DFT results

crystal, space group, theory, result
CaCo9Si4, I4/mcm, DFT (r2SCAN), conventional cell volume (56 atoms) 675.9 Å³
CoF6K2Pd, P4/mmm, WC, cell volume (10 atoms) 143.1 Å³
LaSi3, Pmmn, DFT (r2SCAN), unit cell volume 157.2 Å³; number of formula units Z 2
RbNaMg2As2, P4mm, PET-OMAD-S (machine-learned potential), unit cell volume 157.5 Å³; number of atoms in the cell 6
MgY2GeO6, R-3, DFT (r2SCAN), unit cell volume (hexagonal axes) 328.0 Å³; number of formula units Z 3
zinc-blende aluminium arsenide, F-43m, DFT (r2SCAN), volume of the unit cell (8 atoms) 183.6 Å³
Co12P7Sr2, P-6, DFT (r2SCAN), volume of the unit cell 258.9 Å³; number of formula units Z 1; volume per atom 12.33 Å³
CuIrTi, Cmcm, DFT (PBEsol), unit cell volume (Z = 4) 170.7 Å³
N2SSn2, P6_3/mmc, PET-OMAD-S (machine-learned potential), cell volume 148.7 Å³; number of formula units Z 2
Tl2NiI4Br2, C2/m, r2SCAN+U+rVV10, cell volume V (Z = 2) 601.0 Å³
tripotassium hexafluorocobaltate (K3CoF6), Fm-3m, PET-OMat-S (machine-learned potential), cell volume V (Z = 4) 666.2 Å³; volume per atom 16.66 Å³
Lu2Pb2O7, C2/m, DFT (PBEsol), unit-cell volume (Z = 2) 364.0 Å³
F6HgMgRb2, Fm-3m, PET-MAD-S 1.6 (machine-learned potential), volume of the conventional unit cell 629.5 Å³; number of atoms in the cell 40
PbSbAsO6, P-31c, DFT (PBEsol), cell volume (18 atoms) 247.2 Å³
magnesium ferrite (MgFe2O4), Cmcm, DFT (PBE), volume of the unit cell 276.6 Å³; number of atoms in the cell 28; volume per atom 9.879 Å³
AlGaO6V2, R3, PET-OMat-S (machine-learned potential), volume of the conventional unit cell (hexagonal axes) 302.4 Å³; number of formula units Z 3
Mg5Se4SnTe2, Pmm2, DFT (PBEsol), conventional cell volume (Z = 1) 284.1 Å³
Li2PbI4, Imma, DFT (r2SCAN), volume of the conventional unit cell 1014 Å³; number of atoms in the cell 28
CrMoO4, P2_1/c, r2SCAN+U, unit cell volume (Z = 2) 127.2 Å³
AgGdHgPt, F-43m, PBEsol+U, cell volume (16 atoms) 320.1 Å³; volume per atom 20.00 Å³
Ca3Ge5MgO14, P321, DFT (r2SCAN), cell volume (Z = 1) 281.1 Å³
Lu2S2Te, P-3m1, DFT (r2SCAN), unit-cell volume 125.8 Å³; number of formula units Z 1
IrSi2Zr2, Immm, DFT (r2SCAN), unit-cell volume 167.2 Å³; number of formula units Z 2
Mo7Zr, Im-3m, DFT (r2SCAN), cell volume (Z = 2) 259.2 Å³